DFT results

Formula  Functional  Remark  Result
cubic AlAs(100) grown on zinc-blende BN(100), lattice match 2  r2SCAN+rVV10  -  work of separation 2.74 J/m2; closest atomic contact across the interface 1.81 Å; dipole-induced potential shift at the interface -1.32 eV
face-centered cubic Au(110) grown on orthorhombic AgCu2PS4(010)  r2SCAN+rVV10  this method failed a lab check: work of separation  work of separation 0.975 J/m2
Cc Cu2SnS3(010) on Pm-3m SrTiO3(110)  r2SCAN+rVV10  -  work of separation 1.20 J/m2; closest atomic contact across the interface 2.14 Å; dipole-induced potential shift at the interface 1.12 eV
monoclinic TiO(20-1) grown on cubic InAs(110)  r2SCAN+rVV10  this method failed a lab check: work of separation  work of separation 1.71 J/m2
hexagonal Ti2AlC(0001) grown on monoclinic SrAl4O7(100)  r2SCAN+rVV10  this method failed a lab check: work of separation  work of separation 2.02 J/m2
P21/c XeF4(11-1) on Pm-3m BaSnO3(100), fit 2  r2SCAN+rVV10  -  work of separation 0.838 J/m2; closest atomic contact across the interface 1.98 Å; dipole-induced potential shift at the interface 0.580 eV
zircon-type NbBO4(110) grown on TiO2(101) [P42/mnm]  r2SCAN+rVV10  -  work of separation 2.09 J/m2; closest atomic contact across the interface 1.85 Å; dipole-induced potential shift at the interface 1.22 eV
cubic SnTe(100) grown on rhombohedral GeTe(11-20)  r2SCAN+rVV10  -  work of separation 0.516 J/m2; closest atomic contact across the interface 2.97 Å; dipole-induced potential shift at the interface -0.335 eV
Ba(110) bonded to NbB(010)  r2SCAN+rVV10  -  work of separation 1.50 J/m2; adhesion work (no more than twice the surface energy of the metal) 0.80 J/m2; contact angle θ 0 degrees; interlayer distance at the interface 2.77 Å
tetragonal AgInSe2(101) grown on hexagonal AlN(11-20)  r2SCAN+rVV10  -  work of separation 0.74 J/m2; closest atomic contact across the interface 2.18 Å; dipole-induced potential shift at the interface 0.23 eV
I41/a BaWO4(001) on Fd-3m Si(100)  r2SCAN+rVV10  -  work of separation 0.97 J/m2; closest atomic contact across the interface 1.76 Å; dipole-induced potential shift at the interface -1.75 eV
rhombohedral CaCO3(10-11) grown on orthorhombic BiNbO4(100)  r2SCAN+rVV10  -  work of separation 0.968 J/m2; closest atomic contact across the interface 2.27 Å; dipole-induced potential shift at the interface -0.479 eV
Ti(0001) bonded to YF3(111)  r2SCAN+rVV10  this method failed a lab check: a work of adhesion's change between two substrates  work of separation 1.28 J/m2; adhesion work (no more than twice the surface energy of the metal) 1.28 J/m2; contact angle θ 118 degrees
delafossite PtCoO2(01-12) grown on monoclinic Ga2O3(100)  r2SCAN+rVV10  this method failed a lab check: work of separation  work of separation 1.63 J/m2
cubic Nb3Ge(111) grown on full-Heusler Co2MnSn(111)  r2SCAN+rVV10  -  work of separation 5.37 J/m2; closest atomic contact across the interface 2.43 Å; Φ(Nb3Ge) − Φ(Co2MnSn) -0.440 eV
full-Heusler Co2FeGa(100) grown on hexagonal WC(10-10)  r2SCAN+rVV10  -  work of separation 6.01 J/m2; closest atomic contact across the interface 1.99 Å; Φ(Co2FeGa) − Φ(WC) -1.25 eV
α-CaF2(111) grown on monoclinic Gd3BiO3(20-1), lattice match 2  r2SCAN+rVV10  -  work of separation 1.22 J/m2; closest atomic contact across the interface 2.28 Å; dipole-induced potential shift at the interface -2.89 eV
cubic CaS(100) grown on cubic MgSe(100)  r2SCAN+rVV10  -  work of separation 1.08 J/m2; closest atomic contact across the interface 2.71 Å; dipole-induced potential shift at the interface -1.12 eV
orthorhombic LaLuO3(100) grown on cubic BAs(110)  r2SCAN+rVV10  -  work of separation 1.53 J/m2; closest atomic contact across the interface 1.42 Å; dipole-induced potential shift at the interface -2.21 eV
orthorhombic Pd3B(001) grown on body-centered cubic Mo(110)  r2SCAN+rVV10  -  work of separation 4.23 J/m2; closest atomic contact across the interface 2.18 Å; Φ(Pd3B) − Φ(Mo) 0.309 eV
cubic TiRu(110) grown on cubic SiGe(110)  r2SCAN+rVV10  this method failed a lab check: work of separation  work of separation 3.63 J/m2
D03-ordered Fe3Al(100) grown on cubic LaTe(100)  r2SCAN+rVV10  -  work of separation 1.86 J/m2; closest atomic contact across the interface 2.64 Å; Φ(Fe3Al) − Φ(LaTe) 1.21 eV
cubic Ca3SnO(110) grown on cubic CsCl(110)  r2SCAN+rVV10  -  work of separation 0.364 J/m2; closest atomic contact across the interface 2.82 Å; dipole-induced potential shift at the interface 1.24 eV
Fm-3m Au(111) on P63/mmc Zr(0001)  r2SCAN+rVV10  -  work of separation 3.67 J/m2; closest atomic contact across the interface 2.73 Å; Φ(Au) − Φ(Zr) 0.86 eV